Nb$_{5}$B$_{2}$Si T2 phase
functional: SevenNet-l3i5 (machine-learned potential)
unit-cell volume: 461.2 Å³
number of atoms in the cell: 32

NaMnO$_{4}$ (space group Imma, orthorhombic)
functional: r²SCAN
unit-cell volume (24 atoms): 342.5 Å³
volume per atom: 14.27 Å³

Rh$_{3}$Ag (space group P4/mmm, tetragonal)
functional: r²SCAN
unit-cell volume (4 atoms): 58.34 Å³

Ta$_{3}$Pt$_{5}$ (space group P4/mmm, tetragonal)
functional: r²SCAN
unit-cell volume (Z = 1): 131.0 Å³
volume per atom: 16.38 Å³

K$_{2}$PbBr$_{6}$ (space group I4/m, tetragonal)
functional: LDA
unit-cell volume: 539.5 Å³
number of formula units Z: 2

TlVO$_{3}$ (space group Pm$\bar{3}$m, cubic)
functional: r²SCAN
unit-cell volume (Z = 1): 57.20 Å³
volume per atom: 11.44 Å³

ZrTi$_{3}$Si$_{8}$ (space group C222, orthorhombic)
functional: GGA-PBEsol
unit-cell volume: 346.9 Å³
number of atoms in the cell: 24
volume per atom: 14.45 Å³

As2TeS2 (space group Cmc21)
functional: optB86b-vdW
unit-cell volume (Z = 4): 533.4 Å³
volume per atom: 26.67 Å³

CuGaOS (space group P2$_{1}$/c, monoclinic)
functional: HSE06
unit-cell volume (Z = 4): 274.6 Å³

SnGe$_{5}$N$_{8}$ (space group R$\bar{3}$m, rhombohedral)
functional: GGA-PBEsol
unit-cell volume (hexagonal axes): 441.1 Å³
number of formula units Z: 3
volume per atom: 10.50 Å³

GaAl$_{4}$P$_{4}$Sb (space group R3m, rhombohedral)
functional: PET-OMAD-S (machine-learned potential)
unit-cell volume (hexagonal axes, 30 atoms): 656.4 Å³
volume per atom: 21.88 Å³

K$_{2}$NaAlF$_{6}$ (space group Fm$\bar{3}$m, cubic)
functional: PET-OMat-S (machine-learned potential)
unit-cell volume: 562.8 Å³
number of formula units Z: 4

CaCu$_{6}$Sb$_{4}$ (space group P$\bar{6}$, hexagonal)
functional: r²SCAN
unit-cell volume: 202.3 Å³
number of formula units Z: 1
volume per atom: 18.39 Å³

Cs$_{2}$Pt$_{3}$S$_{2}$Se$_{2}$ (space group Fmm2, orthorhombic)
functional: PET-OMAD-S+D3(BJ) (machine-learned potential)
unit-cell volume: 900.6 Å³
number of formula units Z: 4

TiWMoSi$_{6}$ (space group Fmm2, orthorhombic)
functional: PET-MAD-S 1.6 (machine-learned potential)
unit-cell volume (36 atoms): 483.3 Å³
volume per atom: 13.42 Å³

LiAsTe$_{2}$ (space group R$\bar{3}$m, rhombohedral)
functional: r²SCAN
unit-cell volume (hexagonal axes, Z = 3): 309.2 Å³
volume per atom: 25.77 Å³